{"formula": "rubidium gallium oxide RbGaO2", "sg": "No. 61", "case": "temperature: 300", "xc": "Boltzmann equation in PET-MAD, on a structure that the potential relaxed and DFT didn't", "share of the lattice thermal conductivity that is tunnelling between modes at 300 K by the Boltzmann equation in a learned potential [%]": 51.31, "share of the heat-carrying phonons' scattering that is by four-phonon collisions at 300 K by the Boltzmann equation in a learned potential [%]": 19.3, "free path beyond which half of the heat is carried at 300 K by the Boltzmann equation in a learned potential [nm]": 4.7, "lattice thermal conductivity along a at 300 K by the Boltzmann equation in a learned potential [W/(m K)]": 1.08, "lattice thermal conductivity along b at 300 K by the Boltzmann equation in a learned potential [W/(m K)]": 1.07, "lattice thermal conductivity along c at 300 K by the Boltzmann equation in a learned potential [W/(m K)]": 1.53}
{"formula": "Na6Cd9TiSn2O18", "sg": "No. 5", "case": "temperature: 300", "xc": "Boltzmann equation in PET-MAD, on a structure that the potential relaxed and DFT didn't", "share of the lattice thermal conductivity that is tunnelling between modes at 300 K by the Boltzmann equation in a learned potential [%]": 33.82, "share of the heat-carrying phonons' scattering that is by four-phonon collisions at 300 K by the Boltzmann equation in a learned potential [%]": 6.4, "free path beyond which half of the heat is carried at 300 K by the Boltzmann equation in a learned potential [nm]": 11.3, "lattice thermal conductivity along a at 300 K by the Boltzmann equation in a learned potential [W/(m K)]": 2.03, "lattice thermal conductivity along b at 300 K by the Boltzmann equation in a learned potential [W/(m K)]": 2.20, "lattice thermal conductivity along c at 300 K by the Boltzmann equation in a learned potential [W/(m K)]": 1.32}
{"formula": "Cs2Cu2GeSe4", "sg": "Fddd", "case": "temperature: 300", "xc": "Boltzmann equation in PET-MAD, on a structure that the potential relaxed and DFT didn't", "share of the lattice thermal conductivity that is tunnelling between modes at 300 K by the Boltzmann equation in a learned potential [%]": 22.52, "share of the heat-carrying phonons' scattering that is by four-phonon collisions at 300 K by the Boltzmann equation in a learned potential [%]": 11.7, "free path beyond which half of the heat is carried at 300 K by the Boltzmann equation in a learned potential [nm]": 6.4, "lattice thermal conductivity along a at 300 K by the Boltzmann equation in a learned potential [W/(m K)]": 0.71, "lattice thermal conductivity along b at 300 K by the Boltzmann equation in a learned potential [W/(m K)]": 0.32, "lattice thermal conductivity along c at 300 K by the Boltzmann equation in a learned potential [W/(m K)]": 0.35}
{"formula": "calcium scandium sulfide CaSc2S4", "sg": "No. 10", "case": "temperature: 300, grain: 20", "xc": "Boltzmann equation in PET-MAD, on a structure that the potential relaxed and DFT didn't", "share of the lattice thermal conductivity that is tunnelling between modes at 300 K by the Boltzmann equation in a learned potential [%]": 2.67, "share of the heat-carrying phonons' scattering that is by four-phonon collisions at 300 K by the Boltzmann equation in a learned potential [%]": 5.6, "free path beyond which half of the heat is carried at 300 K by the Boltzmann equation in a learned potential [nm]": 19.1, "lattice thermal conductivity along a at 300 K by the Boltzmann equation in a learned potential [W/(m K)]": 7.30, "lattice thermal conductivity along b at 300 K by the Boltzmann equation in a learned potential [W/(m K)]": 8.63, "lattice thermal conductivity along c at 300 K by the Boltzmann equation in a learned potential [W/(m K)]": 4.81}
{"formula": "HoTaO3", "sg": "Ima2", "case": "temperature: 300", "xc": "Boltzmann equation in PET-OMat, on a structure that the potential relaxed and DFT didn't", "share of the lattice thermal conductivity that is tunnelling between modes at 300 K by the Boltzmann equation in a learned potential [%]": 2.11, "share of the heat-carrying phonons' scattering that is by four-phonon collisions at 300 K by the Boltzmann equation in a learned potential [%]": 4.5, "free path beyond which half of the heat is carried at 300 K by the Boltzmann equation in a learned potential [nm]": 39.4, "lattice thermal conductivity along a at 300 K by the Boltzmann equation in a learned potential [W/(m K)]": 23.28, "lattice thermal conductivity along b at 300 K by the Boltzmann equation in a learned potential [W/(m K)]": 5.27, "lattice thermal conductivity along c at 300 K by the Boltzmann equation in a learned potential [W/(m K)]": 19.80}
{"formula": "thorium ditelluride (ThTe2)", "sg": "No. 164", "case": "temperature: 300", "xc": "Boltzmann equation in PET-MAD, on a structure that the potential relaxed and DFT didn't", "share of the lattice thermal conductivity that is tunnelling between modes at 300 K by the Boltzmann equation in a learned potential [%]": 0.38, "share of the heat-carrying phonons' scattering that is by four-phonon collisions at 300 K by the Boltzmann equation in a learned potential [%]": 8.6, "free path beyond which half of the heat is carried at 300 K by the Boltzmann equation in a learned potential [nm]": 63.5, "lattice thermal conductivity along a at 300 K by the Boltzmann equation in a learned potential [W/(m K)]": 9.04, "lattice thermal conductivity along b at 300 K by the Boltzmann equation in a learned potential [W/(m K)]": 9.04, "lattice thermal conductivity along c at 300 K by the Boltzmann equation in a learned potential [W/(m K)]": 0.52}
{"formula": "cesium silver thorium sulfide CsAgThS3", "sg": "No. 63", "case": "temperature: 300", "xc": "Boltzmann equation in PET-OMat, on a structure that the potential relaxed and DFT didn't", "share of the lattice thermal conductivity that is tunnelling between modes at 300 K by the Boltzmann equation in a learned potential [%]": 7.02, "share of the heat-carrying phonons' scattering that is by four-phonon collisions at 300 K by the Boltzmann equation in a learned potential [%]": 19.8, "free path beyond which half of the heat is carried at 300 K by the Boltzmann equation in a learned potential [nm]": 9.8, "lattice thermal conductivity along a at 300 K by the Boltzmann equation in a learned potential [W/(m K)]": 2.23, "lattice thermal conductivity along b at 300 K by the Boltzmann equation in a learned potential [W/(m K)]": 0.38, "lattice thermal conductivity along c at 300 K by the Boltzmann equation in a learned potential [W/(m K)]": 1.41}
{"formula": "GaAlP2", "sg": "P-4m2", "case": "temperature: 300, grain: 20", "xc": "Boltzmann equation in PET-MAD, on a structure that the potential relaxed and DFT didn't", "share of the lattice thermal conductivity that is tunnelling between modes at 300 K by the Boltzmann equation in a learned potential [%]": 0.10, "share of the heat-carrying phonons' scattering that is by four-phonon collisions at 300 K by the Boltzmann equation in a learned potential [%]": 7.2, "free path beyond which half of the heat is carried at 300 K by the Boltzmann equation in a learned potential [nm]": 239.0, "lattice thermal conductivity along a at 300 K by the Boltzmann equation in a learned potential [W/(m K)]": 53.16, "lattice thermal conductivity along b at 300 K by the Boltzmann equation in a learned potential [W/(m K)]": 53.16, "lattice thermal conductivity along c at 300 K by the Boltzmann equation in a learned potential [W/(m K)]": 37.99}